Computed values

Q: What does DFT (LDA) give for neutral interstitial selenium (Se_i) in Pd5Se8 (space group I-4m2) (26-atom cell, Pd-rich) (remark: doubtful: it includes the strain energy of another functional's geometry)?
A: The formation energy is 0.29 eV.

Q: What does TM give for a neutral indium antisite on the aluminum site (In_Al) in Ag6InAl (space group R-3) (32-atom cell, from the pure elements) (remark: doubtful: it includes the strain energy of another functional's geometry)?
A: The formation energy is -0.38 eV.